Formula, Space group, Functional, Result
CaPdSi2, Cmcm, r2SCAN, average net Bader charge per Ca atom 1.40 e; average net Bader charge per Pd atom -1.23 e; average net Bader charge per Si atom -0.09 e
Ca5Pd2In, I4/mcm, r2SCAN, average net Bader charge per Ca atom 1.28 e; average net Bader charge per Pd atom -1.86 e; average net Bader charge per In atom -2.70 e
SrCa5Sb4, C2/m, r2SCAN+rVV10, average net Bader charge per Sr atom 1.38 e; average net Bader charge per Ca atom 1.39 e; average net Bader charge per Sb atom -2.08 e
Li4Ho3TmS8, R-3m, r2SCAN, average net Bader charge per Li atom 0.91 e; average net Bader charge per Ho atom 1.95 e; average net Bader charge per Tm atom 1.97 e; average net Bader charge per S atom -1.43 e
ZrRh2Ir, P4/mmm, r2SCAN, average net Bader charge per Zr atom 1.79 e; average net Bader charge per Rh atom -0.48 e; average net Bader charge per Ir atom -0.84 e
BaY2AgAu2In3, Amm2, r2SCAN, average net Bader charge per Ba atom 1.17 e; average net Bader charge per Y atom 1.72 e; average net Bader charge per Ag atom -0.81 e; average net Bader charge per Au atom -1.56 e; average net Bader charge per In atom -0.22 e
CuSeS, Pmn21, r2SCAN, average net Bader charge per Cu atom 0.61 e; average net Bader charge per Se atom -0.12 e; average net Bader charge per S atom -0.49 e
potassium fluoroselenite, P21/m, r2SCAN, average net Bader charge per K atom 0.90 e; average net Bader charge per Se atom 2.06 e; average net Bader charge per O atom -1.13 e; average net Bader charge per F atom -0.70 e
Rb4VF6, R-3c, r2SCAN+U, average net Bader charge per Rb atom 0.89 e; average net Bader charge per V atom 1.59 e; average net Bader charge per F atom -0.86 e
BaAu2P, I-4m2, r2SCAN+rVV10, average net Bader charge per Ba atom 1.35 e; average net Bader charge per Au atom -0.50 e; average net Bader charge per P atom -0.34 e
Mg6ZrO8, Fm-3m, r2SCAN, average net Bader charge per Mg atom 1.75 e; average net Bader charge per Zr atom 2.54 e; average net Bader charge per O atom -1.63 e
Ti2Co5AlB2, P4/mbm, r2SCAN, average net Bader charge per Ti atom 1.51 e; average net Bader charge per Co atom -0.77 e; average net Bader charge per Al atom 1.89 e; average net Bader charge per B atom -0.53 e
Mg3ZnGa, P1, r2SCAN, average net Bader charge per Mg atom 1.38 e; average net Bader charge per Zn atom -1.94 e; average net Bader charge per Ga atom -2.20 e
Rb2Cr2US6, C2/m, r2SCAN+rVV10, average net Bader charge per Rb atom 0.82 e; average net Bader charge per Cr atom 1.40 e; average net Bader charge per U atom 2.11 e; average net Bader charge per S atom -1.09 e
Ca2MnV2O8·2H2O, P-1, r2SCAN+U, average net Bader charge per Ca atom 1.64 e; average net Bader charge per Mn atom 1.61 e; average net Bader charge per V atom 2.25 e; average net Bader charge per O atom -1.20 e; average net Bader charge per H atom 0.64 e
HfFe3P2, C2/m, r2SCAN, average net Bader charge per Hf atom 1.76 e; average net Bader charge per Fe atom 0.14 e; average net Bader charge per P atom -1.10 e
indium sulphide, C2/m, r2SCAN, average net Bader charge per In atom 1.43 e; average net Bader charge per S atom -0.95 e
Ta6V3Fe3C2, Imm2, r2SCAN, average net Bader charge per Ta atom 0.94 e; average net Bader charge per V atom 0.42 e; average net Bader charge per Fe atom -0.89 e; average net Bader charge per C atom -2.12 e
Ca2RuZn3, R-3m, r2SCAN, average net Bader charge per Ca atom 1.29 e; average net Bader charge per Ru atom -1.22 e; average net Bader charge per Zn atom -0.46 e
CoIrAl2, Fm-3m, r2SCAN, average net Bader charge per Co atom -0.81 e; average net Bader charge per Ir atom -3.54 e; average net Bader charge per Al atom 2.18 e
Rb2PuSbTe4, P2/m, r2SCAN+rVV10, average net Bader charge per Rb atom 0.77 e; average net Bader charge per Pu atom 1.61 e; average net Bader charge per Sb atom 0.75 e; average net Bader charge per Te atom -0.98 e
Ti6TaIn, R-3m, r2SCAN, average net Bader charge per Ti atom 0.62 e; average net Bader charge per Ta atom -2.04 e; average net Bader charge per In atom -1.69 e
Sr2NiGa3Ge4, P-4m2, r2SCAN, average net Bader charge per Sr atom 1.39 e; average net Bader charge per Ni atom -0.31 e; average net Bader charge per Ga atom -0.01 e; average net Bader charge per Ge atom -0.61 e
Sc3GaAl, Cmcm, r2SCAN, average net Bader charge per Ga atom -1.61 e; average net Bader charge per Al atom -1.49 e